Calculated properties

Within Meep, on r2SCAN with the gap of HSE06, chalcopyrite LiGaTe2 in I-42d is found to have a wire-grid polarization extinction ratio (PER) at 365 nm of 17.2 dB and a wire grid polariser transmission at 365 nm of 73 %.